r²SCAN gives tetragonal Sr₂CoScAsO₃ in P4/nmm a magnon bandwidth of 87 meV.